YTa7O19 (P-6c2), at 300 K | r²SCAN | lattice thermal conductivity (kL) 2.1 W/(m·K) | lattice thermal conductivity κ_pure of isotopically pure material 2.2 W/(m·K) | lattice thermal conductivity including grain-boundary scattering (100 nm grains) 1.7 W/(m·K) | thermal diffusivity of the lattice 0.86 mm²/s | CV 2.51 MJ/(m³ K) | heat-capacity-weighted anharmonic linewidth-to-frequency ratio in percent 4.5
sodium uranium niobium oxide (Na2UNbO6) (P4mm) | r²SCAN+U | energy above the ground-state hull 58 meV atom⁻¹ | ρ_calc 5.54 g/cm³
film of ScNiGa2 on Ge(110) | r²SCAN | interface energy 0.62 J/m^2
CuFNbO3 (P-1) | r²SCAN | shear modulus G 45 GPa | elastic modulus (E) 116 GPa
barium iridium boride (BaIr12B6) (R-3m) | r²SCAN | R at λ = 450 nm 55 % | R at λ = 550 nm 55 % | R at λ = 633 nm 56 % | R at λ = 650 nm 57 %
La5Au4Ga intermetallic (P4/mmm) | r²SCAN | plasma energy 4.02 eV | root-mean-square Fermi velocity 4.98 ×10⁵ m/s | ρλ 16.6 ×10⁻¹⁶ Ω m² | minimum plasma energy ħω_p 3.35 eV | maximum Drude plasma frequency 4.31 eV | ρλ along the most favorable axis 15.0 ×10⁻¹⁶ Ω m²
Sr3CoInO6 (R-3c), at 300 K | r²SCAN+U | 100 × F_cubic/F_harmonic at classical thermal displacements 14 | 4ph percentage of the scattering rate of heat-carrying modes 4 | percentage of lattice thermal conductivity from wave-like tunnelling 6
crystalline Mo3ScN4 on a-Al2O3 | r²SCAN with HSE06 band edges (remark: a learned potential made the glass; doubtful) | p-type SBH 4.633 eV